First-principles data

monoclinic SnPbI4 (C2/m) by DFT (r2SCAN) => average in-plane electron effective mass (r2SCAN) 0.28 m0
monoclinic SnZrS4 (P2/m) by derived from a calculation of effective masses (r2SCAN on HSE06+D3's structure, without spin-orbit coupling) => average in-plane electron effective mass (r2SCAN) 0.32 m0
monoclinic NaSbI4 (C2/m) by DFT (r2SCAN) => average in-plane electron effective mass (r2SCAN) 0.32 m0